| Formula | Symmetry | Theory | Remark | First plasmon energy E_p (best-conducting or mean polarisation) [eV] |
|---|---|---|---|---|
| TaSe5 | Cmcm | r2SCAN+D4, for the best-conducting or the mean polarisation | above a zero of ε1 at 2.18 eV that is too damped to count | 19.77 |
| WMo3 | Fm-3m | r2SCAN, for the best-conducting or the mean polarisation | above a zero of ε1 at 1.52 eV that is too damped to count | 10.89 |
| calcium hafnium nitride (Ca₃Hf₂N₄) | P3̄m1, no. 164 | r2SCAN, for the best-conducting or the mean polarisation | - | 1.66 |
| Na₈Au₃ intermetallic | R3̄m, no. 166 | r2SCAN+rVV10, for the best-conducting or the mean polarisation | above a zero of ε1 at 4.08 eV that is too damped to count | 7.53 |
| Mo6Fe7 | R-3m | r2SCAN, for the best-conducting or the mean polarisation | - | 10.05 |
| Ho2Al3Si2 | C2/m | r2SCAN, for the best-conducting or the mean polarisation | above a zero of ε1 at 0.94 eV that is too damped to count | 15.80 |
| Ca₃LaIr intermetallic | P4/mmm, no. 123 | r2SCAN, for the best-conducting or the mean polarisation | above a zero of ε1 at 0.60 eV that is too damped to count | 10.82 |
| lead telluride (Pb₅Te₂) | R3̄m, no. 166 | r2SCAN, for the best-conducting or the mean polarisation | above a zero of ε1 at 0.23 eV that is too damped to count | 13.30 |